[r2SCAN+rVV10] KLiSe3Th (space group Cmcm), T = 300 K: median phonon mean free path for heat conduction = 18 nm, κ-weighted median phonon speed = 1.8 km s⁻¹, median lifetime of the phonons responsible for heat conduction = 8.6 ps
[DFT (r2SCAN)] rock-salt NbC (space group Fm-3m), at 300 K: median phonon mean free path for heat conduction = 260 nm, κ-weighted median phonon speed = 3.2 km s⁻¹, median lifetime of the phonons responsible for heat conduction = 79 ps